Calculated properties

tetragonal LiCoGe (No. 129)
functional: r²SCAN
density of states at the Fermi energy: 0.28 per eV per atom

hexagonal Ta₆CoAs₂ (No. 189)
functional: r²SCAN
density of states at the Fermi energy: 0.79 per eV per atom

tetragonal NbPd₂Pt₉ (No. 123)
functional: r²SCAN
density of states at the Fermi energy: 1.12 per eV per atom

orthorhombic La₂AlGe₃ (No. 25)
functional: r²SCAN
density of states at the Fermi energy: 0.55 per eV per atom

orthorhombic Cu₇Zn₂Ga₂ (No. 44)
functional: r²SCAN
density of states at the Fermi energy: 0.25 per eV per atom

monoclinic Ta₂Pd₃Pt₂ (No. 12)
functional: r²SCAN
density of states at the Fermi energy: 0.45 per eV per atom

orthorhombic BaZr₂Se₄ (No. 63)
functional: r2SCAN+rVV10
density of states at the Fermi energy: 0.39 per eV per atom

HfTi5Pt6 (Cmmm)
functional: r²SCAN
density of states at the Fermi energy: 0.57 per eV per atom

Ca6Mg7 (R-3m)
functional: r²SCAN
density of states at the Fermi energy: 0.77 per eV per atom

trigonal Mg₂Ti (No. 164)
functional: r²SCAN
density of states at the Fermi energy: 0.53 per eV per atom

triclinic PdAg₂Au₂ (No. 2)
functional: r²SCAN
density of states at the Fermi energy: 0.27 per eV per atom

Mg2Mn3CrS8 (C2/m)
functional: r²SCAN
density of states at the Fermi energy: 0.19 per eV per atom

V12Ge3Sb (Pmmm)
functional: r²SCAN
density of states at the Fermi energy: 1.20 per eV per atom

tetragonal Pt₄Cu₃Ge (No. 139)
functional: r²SCAN
density of states at the Fermi energy: 0.34 per eV per atom

tetragonal Sc₅Zr₄Ag (No. 123)
functional: r²SCAN
density of states at the Fermi energy: 1.06 per eV per atom

Pd6BeSb2 (P-62m)
functional: r²SCAN
density of states at the Fermi energy: 0.26 per eV per atom

orthorhombic Pd₈AlSb₂ (No. 71)
functional: r²SCAN
density of states at the Fermi energy: 0.31 per eV per atom

Ti2CrCu (P4/mmm)
functional: r²SCAN
density of states at the Fermi energy: 0.90 per eV per atom

tetragonal Pt₉Sn₂Sb (No. 123)
functional: r²SCAN
density of states at the Fermi energy: 0.28 per eV per atom

rhombohedral YSc₂HfRh₄ (No. 166)
functional: r²SCAN
density of states at the Fermi energy: 0.61 per eV per atom

NbMoGaC (P63mc)
functional: r²SCAN
density of states at the Fermi energy: 0.53 per eV per atom

CaLaNi6Pd2B2 (P6/mmm)
functional: r²SCAN
density of states at the Fermi energy: 0.34 per eV per atom

rhombohedral Zr₃TaV₈ (No. 160)
functional: r²SCAN
density of states at the Fermi energy: 1.51 per eV per atom

YGeSe (I4/mmm)
functional: r²SCAN
density of states at the Fermi energy: 0.33 per eV per atom

tetragonal Ti₄Ni₄Si₇ (No. 139)
functional: r²SCAN
density of states at the Fermi energy: 0.51 per eV per atom

ScOsGe (P-62m)
functional: r²SCAN
density of states at the Fermi energy: 0.25 per eV per atom

monoclinic BiCuSe₃ (No. 12)
functional: r2SCAN+rVV10
density of states at the Fermi energy: 0.31 per eV per atom

triclinic AgGa₆Al (No. 2)
functional: r²SCAN
density of states at the Fermi energy: 0.32 per eV per atom

AgNiTe4 (P2/m)
functional: r2SCAN+rVV10
density of states at the Fermi energy: 0.49 per eV per atom

orthorhombic HfZr₂P (No. 63)
functional: r²SCAN
density of states at the Fermi energy: 0.86 per eV per atom

monoclinic La₂PdZn₂ (No. 12)
functional: r²SCAN
density of states at the Fermi energy: 0.68 per eV per atom

monoclinic Ag₅Cl₅F₂ (No. 12)
functional: r²SCAN
density of states at the Fermi energy: 0.37 per eV per atom